Computed values

Ba2BiO3I in P2_1/m / r²SCAN+rVV10 / ΔE_f -2.26 eV per atom
YBS3 in Pna2_1 / PBEsol, Reuss's bound at 300 K / PBEsol Reuss bulk modulus K_R at 300 K 58.3 GPa
Ba2HfTiO6 in Fm-3m / a calculation of effective masses (r²SCAN on HSE06's structure, without spin-orbit coupling) / avg. m_h* 2.028 m0 / DOS effective mass of electrons m_de 2.924 m0 / m*_e along the lightest axis 0.80 m0 / electron effective mass in the heaviest direction 0.80 m0 / energy of the next band above the CBM at the same k-point, relative to the CBM 0.00 eV / density of states effective mass of holes m_dh 6.773 m0
Zn3PtS4 in Pm-3m / DFT (r2SCAN) / ρ 6.73 g/cm3 / E_hull (compound itself excluded from the hull) 337 meV per atom / energy of cohesion 3.27 eV per atom / N(E_F) 0.14 per eV per atom
ordered Ge0.75Si0.25 in P2/m, As_Ge center (next to 3 Ge and 1 Si), 1 in 24 / PET-OMAD-S (machine-learned potential) / ΔE_sub 0.31 eV
WRuSi in F-43m / PET-OMat-S (machine-learned potential) / lowest Γ-point phonon frequency excluding acoustic modes (imaginary reported as negative) 212.0 1/cm
CsAgCoF5 in C2/c / DFT (r2SCAN) / maximum altermagnetic splitting ΔE_max 0.19 eV / average altermagnetic (AM) splitting of opposite-spin bands 0.049 eV / energy of the lowest non-altermagnetic order relative to the lowest altermagnetic order 1.4 meV per magnetic atom
Ti2Cd2N in P-3m1 / DFT (r2SCAN) / ρ 7.18 g/cm3 / E_hull (compound itself excluded from the hull) -23 meV per atom / energy of cohesion 4.17 eV per atom / N(E_F) 0.44 per eV per atom
CaPtP in I41md / DFT (PBEsol) / ρ 7.70 g/cm3 / N(E_F) 0.32 per eV per atom
AgZn2InTe4 in I-42m / r²SCAN+rVV10 / maximum eigenvalue of the hole effective-mass tensor 0.54 m0 / splitting between the top two valence bands at the VBM 0.00 eV / smallest splitting between the lowest and next conduction bands near the conduction band minimum 1.19 eV / smallest energy separation to the next band among states near the valence band maximum 0.00 eV / magnitude of the exchange splitting of the conduction band edge 0.00 eV / splitting between the spin-up and spin-down valence band maxima 0.00 eV
Ca2CoAlO5 in C2 / r²SCAN+U / magnetic moment per atom 0.00 μB per atom
ordered RuGe0.5Si0.5 in Fm-3m / DFT (PBEsol) / bulk modulus K 259 GPa